At the r2SCAN meta-GGA level, LaPtP in P63/mmc shows a magnetic moment per formula unit of 0.00 μB.
According to r2SCAN meta-GGA, monoclinic nickel chromite (NiCr₂O₄) in C2/m, No. 12 has a net magnetic moment of 1.00 μB per formula unit.
At the r2SCAN meta-GGA level, Na5AgO4 in C2/m shows a net magnetic moment of 0.00 μB per formula unit.
According to r2SCAN meta-GGA, cubic Y₂Tc₂O₇ in Fd-3m, No. 227 has a magnetic moment of 0.00 μB per formula unit.
According to r2SCAN meta-GGA, PuRu in Pm-3m (remark: doubtful) has a magnetic moment of 4.27 μB per formula unit.
According to r2SCAN+U, orthorhombic Ca(VO)₂(PO₄)₂ in Fdd2, No. 43 (remark: the magnetic order is undecided) has a net magnetic moment of 2.00 μB per formula unit.
According to optB88-vdW, orthorhombic FeMn₆Pd in Pmm2, No. 25 has a net magnetic moment of 0.00 μB per formula unit.
According to DFT (PBEsol), orthorhombic Mg₄MnRu₃Al₄ in Immm, No. 71 (remark: another spin order may be lower) has a total magnetic moment of 2.75 μB/formula unit.